Simulation summary

At the PET-MAD-S 1.6 (machine-learned potential) level, Sc substituting for Ti in Hf3TiAl8 [R3m] (1 in 4) shows a substitutional energy of -0.3 eV.
At the r2SCAN+rVV10 level, SrCaN [R3m] shows a CIE 1976 lightness of 53, a redness (a*) of 3, a yellowness (b*) of -5 and a C* (CIELAB color) of 6.
According to r2SCAN+U+rVV10, CsMgCo₂Br₈ [P1̄] has a Fermi-level DOS projected onto Co 3d orbitals (per eV per Co atom) of 0.68 and a Fermi-level DOS projected onto Br 4p orbitals (per eV per Br atom) of 0.91.
At the r2SCAN with HSE06's shift level, amorphous Al52Ca39Ge9 oxide (remark: a learned potential made the glass) shows a calculated optical gap E_opt from Tauc extrapolation of 5.158 eV and a refractive index at 633 nm of 1.692.
At the WC level, Ni₃Co [Pm3̄m] (cell parameters taken from Ni₃Sn) shows a calculated E_gap of 0.0 eV.
According to DFT (r2SCAN), SrCaMg2Si2 [P-3m1] has a width of the photon-energy range with hyperbolic dispersion of 0.00 eV and a mean imaginary dielectric constant ε₂ due to interband transitions at wavelengths of 800 to 2500 nm of 3.4.
Experimentally, CaP2O6 (P21/c) has a refractive index of 1.596 (β, at 589 nm, greatest principal value). According to hybrid DFT (HSE06), CaP2O6 [P21/c] has a high-frequency dielectric constant of 2.50, an index of refraction of 1.58, an optical birefringence of 0.018, an optical reflectivity at photon energies below E_g of 0.051 and an optical polarizability of 9.13 Å³ per formula unit.
According to r2SCAN+D3(BJ), GaAsO₃ [R3m] has a static dielectric constant of 9.
At the r2SCAN with HSE06 band edges level, Rh vacancy in HgRh2Se4 [Fd-3m] (in the growth that favours it most) shows an E_f(q = +1, E_F = E_VBM) of 2.20 eV, an E_f(q = 0, E_F = E_VBM) of 2.61 eV, an E_f(q = -1, E_F = E_VBM) of 2.76 eV, an E_f(q = -2, E_F = E_VBM) of 3.54 eV and an E_f(q = -3, E_F = E_VBM) of 4.45 eV.
At the hybrid DFT (HSE06) level, CsAg2Cl3 [Immm] shows a min. optical phonon freq. at Γ (imag. as negative) of 32.52 cm^-1.
According to r2SCAN+rVV10, C₁₂H₆O₂Br₄ [C2] has an elastic stiffness C44 of 7.4 GPa, an elastic stiffness C55 of 11.0 GPa, an elastic stiffness C66 of 2.6 GPa, an elastic stiffness C15 of -0.3 GPa, an elastic stiffness C25 of 0.5 GPa and an elastic stiffness C35 of 0.1 GPa.
According to r2SCAN+U, Ce₂MnO₄ [Fd3̄m] has an average volume per atom of 17 Å3/atom.
At the r2SCAN+U level, MgMo₂O₄ [Cm] shows a magnetic moment of 0.0 μB per atom.
According to hybrid DFT (HSE06), ZnSb2Te [R3m] has a high-frequency dielectric constant of 13.9, an index of refraction of 3.72, an optical birefringence of 0.028, an optical reflectivity at photon energies below E_g of 0.333 and an optical polarizability of 24.1 Å³ per formula unit.
At the r2SCAN+U level, quadruple perovskite GdCu₃Fe₄O₁₂ shows a main component V_zz of the EFG tensor at Gd of 0.00 ×10²¹ V/m², a main component V_zz of the EFG tensor at Cu of -13.1 ×10²¹ V/m², an asymmetry parameter η of the Cu EFG tensor of 0.29, an absolute value of the nuclear quadrupole coupling constant of copper of 69.8 MHz, a highest-frequency Cu NQR line of 35.4 MHz and a main component V_zz of the EFG tensor at Fe of -0.76 ×10²¹ V/m².
According to r2SCAN+rVV10, amorphous Ge5Te55Se40 (remark: a learned potential made the glass) has a dens. of 5.21 g/cm3.
At the r2SCAN with HSE06 band edges level, the point defect N_O in lutetium orthotantalate [I4₁/a] (at the chemical potential limit most favorable to the defect) (remark: further charges may be stable) shows an E_f(q = +3, E_F = E_VBM) of -2.27 eV, an E_f(q = +2, E_F = E_VBM) of -1.32 eV, an E_f(q = +1, E_F = E_VBM) of 0.63 eV, an E_f(q = 0, E_F = E_VBM) of 2.49 eV and an E_f(q = -1, E_F = E_VBM) of 4.29 eV.
At the DFT (r2SCAN) level, TlClO3 [R3m] shows an average volume of thallium atoms by Bader partitioning of 29.2 Å³, an average volume of chlorine atoms by Bader partitioning of 10.8 Å³ and an average volume of oxygen atoms by Bader partitioning of 15.2 Å³.
At the DFT (r2SCAN) level, Sc₁₀Bi₃Sb₃ [P6̄2m] shows a magnetic polarization J of 0.090 T and a spin polarization at the Fermi level of 4 %.
According to r2SCAN+rVV10, Se₂Br [C2/m] has an energy separation ΔE to the next valence band of 0.67 eV.
At the DFT (r2SCAN) level, NbFe₂Pt₃ [P4/mmm] shows a magnetic moment of 0.0 μB per atom.
According to DFT (r2SCAN), Ti4AuC2Bi [P-6m2] has a bare plasma frequency ω_pl of 3.41 eV, a r.m.s. Fermi speed of 3.28 ×10⁵ m/s, a ρ·λ of 15.4 ×10⁻¹⁶ Ω m², a lowest plasma frequency ω_p of 2.85 eV, a Drude plasma energy (maximum over directions) of 3.65 eV and a ρλ product along the best axis of 13.8 ×10⁻¹⁶ Ω m².
At the r2SCAN+rVV10 level, R-3m PdCoO2(01-12) on Imma BaPbO3(100) shows a minimum distance across the interface d_min of 1.77 Å and an interface dipole barrier of -0.70 eV.
According to r2SCAN+rVV10, a-Si₀.₈₄₈C₀.₁₅₂:H (34 at.% H, mass density 2.097 g cm⁻³) (remark: a learned potential made the glass; the alloy has partly unmixed; this method failed its lab check; its conductivities tend to be low) has an Allen–Feldman (AF) thermal conductivity at T = 300 K of 0.574 W/(m·K) and a coefficient of thermal diffusivity at 300 K of 0.317 mm²/s.